Simulation summary

Task: estimate the r2SCAN+rVV10 result for cubic La₃Rh₃Bi₄ [I4̄3d].
Answer: ω_p 0.90 eV, root-mean-square Fermi velocity 1.24 ×10⁵ m/s and bulk resistivity × electron mean free path 81.6 ×10⁻¹⁶ Ω m²

Q: What does r2SCAN give for the (101̄7) surface of rhombohedral Mg₃NiSbTe₂ [R3m] (remark: on the Mg side of (10−17), next to Mg and Ni)?
A: The dissociative chemisorption energy of H₂ with fragments on neighbouring sites at the r²SCAN level is -0.75 eV.